First-principles data

formula  method  remark  valence offset (film less substrate) [eV]  conduction offset (film less substrate) [eV]
Fm-3m NaCl(100) on P213 FeSi(100)  r2SCAN+rVV10 with HSE06 band edges  -  -3.83  1.40
P-3m1 Ge2Sb2Te5(0001) on R-3m MgAl2Se4(0001)  r2SCAN+rVV10 with HSE06 band edges  -  0.619  -1.01
AlAs (110) (F-43m)/CdSnP2 (110) (I-42d) heterojunction  r2SCAN+rVV10 with HSE06 band edges  not checked against measurements  -0.27  0.51
InGaN2 (010) (Pmc2_1) [wurtzite (10-10)]/TiO2 (100) (P4_2/mnm) heterojunction  r2SCAN+rVV10 with HSE06 band edges  -  1.39  -0.39
F-43m GaSb(110) on R-3m KLaTe2(10-11)  r2SCAN+rVV10 with HSE06 band edges  -  1.05  -0.297
SrZrO3 (100) (Pm-3m)/Ag2SiS3 (001) (P2_1/c) heterojunction  r2SCAN+rVV10 with HSE06 band edges  -  -0.723  1.62
Fm-3m SrS(100) on F-43m TmNiSb(100), fit 2  r2SCAN+rVV10 with HSE06 band edges  4f levels left out  -3.25  -0.219
Ga2AsP (100) (P-4m2) [zincblende (110)]/Si (110) (Fd-3m) heterojunction  r2SCAN+rVV10  not checked against measurements  -0.07  0.57
TaBO4 (100) (I4_1/amd)/HfO2 (111) (Fm-3m) heterojunction  r2SCAN+rVV10 with HSE06 band edges  -  0.0810  -0.0580
ZnSnAs2 (110) (I-42d)/GaSb (110) (F-43m) heterojunction  r2SCAN+rVV10 with dielectric-dependent hybrid r2SCAN band edges  not checked against measurements  -0.48  -0.42
Pm-3m Ca3SnO(110) on Fm-3m Rb2S(111)  r2SCAN+rVV10 with HSE06 band edges  -  3.05  0.33
InGaN2 (010) (Pmc2_1) [wurtzite (10-10)]/NaTmS2 (10-14) (R-3m) heterojunction, lattice match 2  r2SCAN+rVV10 with HSE06 band edges  4f levels left out  0.387  -1.19